Within PBEsol, vanadium tantalum germanide (VTaGe4) (C2/m) (pressurized to 20 GPa) is found to have a lowest ω_opt(Γ) (< 0 if imaginary) of 159.4 cm-1. rubidium manganese selenide (Rb3Mn2Se4) (C2/c) was studied in HSE06, where its theoretical band-gap energy equals 0.00 eV. Ga2Si2O7 (P2_1/c) (absolute temperature 300 K) was studied in r²SCAN, where its a-axis lattice thermal conductivity equals 11 W/(m K), its lattice thermal conductivity along the b axis equals 10 W/(m K) and its lattice thermal conductivity along the c axis equals 9.0 W/(m K). Within r2SCAN with HSE06 band edges, interstitial Ca (Ca_i) in calcium titanium oxide (Ca2TiO4) (Pnma) (at the allowed chemical potentials that minimize its formation energy) (remark: further charges may be stable) is found to have a formation energy at the VBM for charge state +2 of -6.11 eV, a formation energy at the VBM for charge state +1 of -1.60 eV and a formation energy at the VBM for charge state 0 of 3.65 eV. Within r²SCAN, zinc scandium nitride (ZnSc3N2) (P6_3/mmc) is found to have a CIELAB lightness L* of 63, a CIELAB a* (+ red, − green) of 15, a CIELAB b* of 2 and a C*_ab of 15. Within r2SCAN+rVV10 with HSE06 band edges, a vacant H site (Va_H) in Pb(OH)Cl (C2/m) (at the allowed chemical potentials that minimize its formation energy) (remark: further charges may be stable) is found to have a formation energy at the VBM for charge state 0 of 1.32 eV and a formation energy at the VBM for charge state -1 of 2.20 eV. AgZn2AlS2O2 (Fmm2) was studied in r²SCAN, where its formation energy equals -1.32 eV atom⁻¹. Within r2SCAN+rVV10, cesium palladium chloride (Cs2PdCl4) (P4/mmm) is found to have an effective mass of conduction electrons within the a–b plane of 1.1 m0.